With r²SCAN, we obtain for YCo2Al10 (Cmcm) a worst-axis resistivity scaling figure of merit ρ_0 × λ of 35.9 ×10⁻¹⁶ Ω m². With r²SCAN, we obtain for Sr2Rh4ZnGe3 (P-4m2) a worst-axis resistivity scaling figure of merit ρ_0 × λ of 28.6 ×10⁻¹⁶ Ω m². With r²SCAN, we obtain for Fe3Ni6Rh (P2_1/m) a worst-axis resistivity scaling figure of merit ρ_0 × λ of 16.3 ×10⁻¹⁶ Ω m² and a transport spin polarisation of 88 %. With r²SCAN, we obtain for NbV2Al4 (I4/mmm) a worst-axis resistivity scaling figure of merit ρ_0 × λ of 29.8 ×10⁻¹⁶ Ω m². Calculations on Lu2Ni3B6 (Cmmm) with r²SCAN yield a worst-axis resistivity scaling figure of merit ρ_0 × λ of 22.6 ×10⁻¹⁶ Ω m² and a transport spin polarisation of 6 %. Calculations on RhPdGa2 (P4/mmm) with r²SCAN yield a worst-axis resistivity scaling figure of merit ρ_0 × λ of 13.1 ×10⁻¹⁶ Ω m². Calculations on NdAl2Ge2 (P-3m1) with r²SCAN yield a worst-axis resistivity scaling figure of merit ρ_0 × λ of 79.5 ×10⁻¹⁶ Ω m². With r²SCAN, we obtain for Mg3HfZr3 (P63/m) a worst-axis resistivity scaling figure of merit ρ_0 × λ of 43.3 ×10⁻¹⁶ Ω m². Calculations on MgSn (R-3m) with r²SCAN yield a worst-axis resistivity scaling figure of merit ρ_0 × λ of 64.2 ×10⁻¹⁶ Ω m². Calculations on SrZn2In3 (C2/m) with r²SCAN yield a worst-axis resistivity scaling figure of merit ρ_0 × λ of 54.0 ×10⁻¹⁶ Ω m². Calculations on FeNiPt2 (I4/mmm) with r²SCAN yield a worst-axis resistivity scaling figure of merit ρ_0 × λ of 9.18 ×10⁻¹⁶ Ω m² and a transport spin polarisation of 57 %. Calculations on BaPd5Si3 (Cmcm) with r²SCAN yield a worst-axis resistivity scaling figure of merit ρ_0 × λ of 29.2 ×10⁻¹⁶ Ω m². Calculations on TiCr5 (Cmmm) with r²SCAN yield a worst-axis resistivity scaling figure of merit ρ_0 × λ of 30.3 ×10⁻¹⁶ Ω m² and a transport spin polarisation of -23 %. Calculations on La3BiPO (P2_1/m) with r²SCAN+rVV10 yield a worst-axis resistivity scaling figure of merit ρ_0 × λ of 58.9 ×10⁻¹⁶ Ω m². Calculations on Nb2FeRh9 (P4/mmm) with r²SCAN yield a worst-axis resistivity scaling figure of merit ρ_0 × λ of 13.4 ×10⁻¹⁶ Ω m² and a transport spin polarisation of -3 %. Calculations on NiPdTaTe3 (P2_1/m) with r²SCAN+rVV10 yield a worst-axis resistivity scaling figure of merit ρ_0 × λ of 262 ×10⁻¹⁶ Ω m². With r²SCAN, we obtain for Hf2TiNi2Pd2As4 (Pm) a worst-axis resistivity scaling figure of merit ρ_0 × λ of 132 ×10⁻¹⁶ Ω m². Calculations on ZrNb6Sn6 (P6/mmm) with r²SCAN yield a worst-axis resistivity scaling figure of merit ρ_0 × λ of 32.1 ×10⁻¹⁶ Ω m². With r²SCAN, we obtain for TiPd6Pt (P4/mmm) a worst-axis resistivity scaling figure of merit ρ_0 × λ of 11.4 ×10⁻¹⁶ Ω m². Calculations on Ta3V3Rh2 (Pmm2) with r²SCAN yield a worst-axis resistivity scaling figure of merit ρ_0 × λ of 17.0 ×10⁻¹⁶ Ω m². With r²SCAN, we obtain for TiPd6Au5 (Cmmm) a worst-axis resistivity scaling figure of merit ρ_0 × λ of 16.2 ×10⁻¹⁶ Ω m². With r²SCAN, we obtain for Mn5As4 (Cmc2_1) a worst-axis resistivity scaling figure of merit ρ_0 × λ of 55.3 ×10⁻¹⁶ Ω m² and a transport spin polarisation of 33 %. With r²SCAN, we obtain for Nb2PdS5 (C2/m) a worst-axis resistivity scaling figure of merit ρ_0 × λ of 340 ×10⁻¹⁶ Ω m². With r²SCAN, we obtain for Yb3AuIn3Ge2 (P-62m) a worst-axis resistivity scaling figure of merit ρ_0 × λ of 40.0 ×10⁻¹⁶ Ω m².